Calculated properties

CaZn2GaAl (I-4m2) was studied in r²SCAN, where its position of the reflectivity dip equals 460 nm and its minimum reflectance of the dip equals 51 %.
Within r²SCAN, Sr2ScNi3As4 (P-4m2) is found to have a position of the reflectivity dip of 520 nm and a minimum reflectance of the dip of 34 %.
CoPtO₂ (No. 166) was studied in r2SCAN+U, where its position of the reflectivity dip equals 570 nm and its minimum reflectance of the dip equals 35 %.
Y₃ZnN (No. 221) was studied in r²SCAN, where its position of the reflectivity dip equals 690 nm and its minimum reflectance of the dip equals 37 %.
Within r2SCAN+U, MnNpO₄ (No. 65) is found to have a position of the reflectivity dip of 410 nm and a minimum reflectance of the dip of 18 %.
Sc₃Ir₄Sn (No. 166) was studied in r²SCAN, where its position of the reflectivity dip equals 390 nm and its minimum reflectance of the dip equals 35 %.
Ca₄Al₃Si (No. 25) was studied in r²SCAN, where its position of the reflectivity dip equals 740 nm and its minimum reflectance of the dip equals 47 %.
Gd₂CCl (No. 166) was studied in r²SCAN, where its position of the reflectivity dip equals 700 nm and its minimum reflectance of the dip equals 18 %.
PdSnSe (No. 198) was studied in r²SCAN, where its position of the reflectivity dip equals 690 nm and its minimum reflectance of the dip equals 48 %.
Within r²SCAN, ScAlSi (Pnma) is found to have a position of the reflectivity dip of 480 nm and a minimum reflectance of the dip of 51 %.
Ir₂Ga₂Si (No. 164) was studied in r²SCAN, where its position of the reflectivity dip equals 570 nm and its minimum reflectance of the dip equals 33 %.
ScAl2 (P63/mmc) was studied in r²SCAN, where its position of the reflectivity dip equals 430 nm and its minimum reflectance of the dip equals 52 %.
Within r²SCAN, ScPdZnAl (No. 216) is found to have a position of the reflectivity dip of 430 nm and a minimum reflectance of the dip of 31 %.
ScMgNiRh (No. 216) was studied in r²SCAN, where its position of the reflectivity dip equals 450 nm and its minimum reflectance of the dip equals 34 %.
Within r²SCAN, YbPdAl (Pnma) is found to have a position of the reflectivity dip of 480 nm and a minimum reflectance of the dip of 56 %.
Within r²SCAN, Ti₂Co₃Ni (No. 166) is found to have a position of the reflectivity dip of 460 nm and a minimum reflectance of the dip of 56 %.
Within r²SCAN, Mg₃Pd₄Al₂ (No. 164) is found to have a position of the reflectivity dip of 460 nm and a minimum reflectance of the dip of 30 %.
Within r2SCAN+rVV10, La₃PSe₂ (No. 71) is found to have a position of the reflectivity dip of 660 nm and a minimum reflectance of the dip of 7 %.
Within r²SCAN, PdCuAs (No. 107) is found to have a position of the reflectivity dip of 700 nm and a minimum reflectance of the dip of 51 %.
La₄CuGe₈ (No. 25) was studied in r²SCAN, where its position of the reflectivity dip equals 400 nm and its minimum reflectance of the dip equals 42 %.
Within r2SCAN+rVV10, ordered CsYbSb₀.₅P₀.₅ (No. 99) is found to have a position of the reflectivity dip of 720 nm and a minimum reflectance of the dip of 17 %.
Sc5HfNi6 (Immm) was studied in r²SCAN, where its position of the reflectivity dip equals 550 nm and its minimum reflectance of the dip equals 33 %.
Within r²SCAN, Sc2PtCu2 (Immm) is found to have a position of the reflectivity dip of 460 nm and a minimum reflectance of the dip of 41 %.
Within r2SCAN+rVV10, Ca₂AgSb₂ (No. 12) is found to have a position of the reflectivity dip of 480 nm and a minimum reflectance of the dip of 40 %.